We ran r2SCAN+rVV10 on RbNb4Br11 (Pmma) and found that its mean electron mass is 2.60 m_e.
We ran r2SCAN+rVV10 on C5H6ClN3O2 (P-1, triclinic) and found that its mean electron mass is 4.90 m_e.
We ran r2SCAN+rVV10 on C22H26CdCl2N6O12 (P-1, triclinic) and found that its mean electron mass is 19.00 m_e.
When CuGa4AlTe8 (P-42m) is calculated with r2SCAN+rVV10, the mean electron mass is 0.34 m_e.
When LaCe2CuN4 (Cmcm, orthorhombic) is calculated with r2SCAN meta-GGA, the mean electron mass is 9.50 m_e.
When defect chalcopyrite ZnAl2Se4 is calculated with r2SCAN meta-GGA, the mean electron mass is 0.23 m_e.
When Na2Tl2MnO6 (C2/m, monoclinic) is calculated with r2SCAN meta-GGA, the mean electron mass is 0.46 m_e.
When Cs2LuF5 (C2/m, monoclinic) is calculated with r2SCAN meta-GGA, the mean electron mass is 0.48 m_e.